First-principles data

Calculations on Mg2Zn3Al [R-3m] with DFT-r2SCAN yield a real part ε_1 of the complex permittivity for 633 nm light of -30 and an optical dielectric constant (imaginary part, 633 nm) of 27.
With DFT-r2SCAN, we obtain for Ta3Rh [P4/mmm] a real part ε_1 of the complex permittivity for 633 nm light of -7.0 and an optical dielectric constant (imaginary part, 633 nm) of 25.
Calculations on tetragonal Co₅Si [P4/mmm, #123] with DFT-r2SCAN yield a real part ε_1 of the complex permittivity for 633 nm light of -4.2 and an optical dielectric constant (imaginary part, 633 nm) of 21.
Calculations on tetragonal CaLa₂Pd₄Sb₃ [P-4m2, #115] with DFT-r2SCAN yield a real part ε_1 of the complex permittivity for 633 nm light of 4.0 and an optical dielectric constant (imaginary part, 633 nm) of 17.
With DFT-r2SCAN, we obtain for Sc4Mg3Hf [P4/mmm] a real part ε_1 of the complex permittivity for 633 nm light of -6.0 and an optical dielectric constant (imaginary part, 633 nm) of 15.
With DFT-r2SCAN, we obtain for hexagonal LaPtZn [P-6m2, #187] a real part ε_1 of the complex permittivity for 633 nm light of -9.8 and an optical dielectric constant (imaginary part, 633 nm) of 11.
With DFT-r2SCAN, we obtain for AgAu4Zn2 [I4/mmm] a real part ε_1 of the complex permittivity for 633 nm light of -19 and an optical dielectric constant (imaginary part, 633 nm) of 11.
Calculations on hexagonal SrRh₄Ga₆ [P-6m2, #187] with DFT-r2SCAN yield a real part ε_1 of the complex permittivity for 633 nm light of -8.8 and an optical dielectric constant (imaginary part, 633 nm) of 19.
With DFT-r2SCAN, we obtain for tetragonal Ti₅VPd₄ [P4/mmm, #123] a real part ε_1 of the complex permittivity for 633 nm light of -5.4 and an optical dielectric constant (imaginary part, 633 nm) of 16.
Calculations on orthorhombic Mg₃Ni [Pnma, #62] with DFT-r2SCAN yield a real part ε_1 of the complex permittivity for 633 nm light of -13 and an optical dielectric constant (imaginary part, 633 nm) of 22.